Simulation summary

r²SCAN+rVV10 run on TiTaTe4 (C2/m) finished: interlayer spacing in the crystal = 6.78 Å, shortest interlayer contact = 3.91 Å